YCoZn4 (F-43m) was studied in r2SCAN, where its average net Bader charge per Y atom equals 1.59 e, its average net Bader charge per Co atom equals -0.29 e and its average net Bader charge per Zn atom equals -0.32 e. AuScSr2S6 (Fm-3m) was studied in PBEsol, where its cell volume per atom equals 22.6 Å^3/atom. Sc2Pt2Si (C2/c) was studied in r2SCAN, where its average net Bader charge per Sc atom equals 1.65 e, its average net Bader charge per Pt atom equals -1.59 e and its average net Bader charge per Si atom equals -0.12 e. a hexagonal CdS(0001)A/Ge2Sb2Te5(0001) junction was studied in r2SCAN+rVV10, where its work of separation per unit area equals 0.37 J m⁻², its shortest nearest-neighbour distance across the interface equals 3.15 Å and its interfacial dipole energy equals 0.67 eV. Within r2SCAN + SOC, CoTiP (Pnma) (remark: The undoped crystal's own electrons and holes change the coefficient by 10 μV/K or more up to 10²¹ per cm³ at 300 K, up to 10²¹ at 600 K and up to 10²¹ at 900 K, and the second set's often at heavier doping and lower temperature too. Those values, of which some even have their sign reversed, hang on the overlap, and on giving electrons and holes the same relaxation time. r2SCAN can close a real gap. HSE06 gives these bands no gap) is found to have an intrinsic charge-carrier density (n_i, 300 K) of 2.8e+20 cm⁻³, an intrinsic charge-carrier density (n_i, 600 K) of 5.6e+20 cm⁻³ and an intrinsic charge-carrier density (n_i, 900 K) of 9.9e+20 cm⁻³. Within PBEsol, Ga2Ag2STe3 (C2) is found to have an average electron effective mass of 0.06 m_0. Within r2SCAN, SmSF (P4/nmm) is found to have a main component V_zz of the EFG tensor at S of -2.66 ×10²¹ V/m², an electric field gradient asymmetry η at the sulfur nucleus of 0.00, a size of the S NMR quadrupolar coupling C_Q of 4.46 MHz, a highest pure quadrupole resonance frequency of sulfur of 2.23 MHz, a main component V_zz of the EFG tensor at F of 1.27 ×10²¹ V/m² and an electric field gradient asymmetry η at the fluorine nucleus of 0.00. Ga8Pd3Sr3 (Immm) was studied in r2SCAN, where its occupation n_4d per Pd atom equals 9.4, its centroid of the occupied Pd 4d PDOS (E_F = 0) equals -3.17 eV, its occupation n_4s per Ga atom equals 1.2, its centroid of the occupied Ga 4s PDOS (E_F = 0) equals -6.36 eV, its occupation n_4p per Ga atom equals 2.3 and its centroid of the occupied Ga 4p PDOS (E_F = 0) equals -2.81 eV.